Simulation summary

formula; space group; theory; volume of the unit cell (hexagonal axes, Z = 3) [Å³]; volume per atom [Å³]
NaDyS2; R-3m; r²SCAN+rVV10; 266.5; 22.21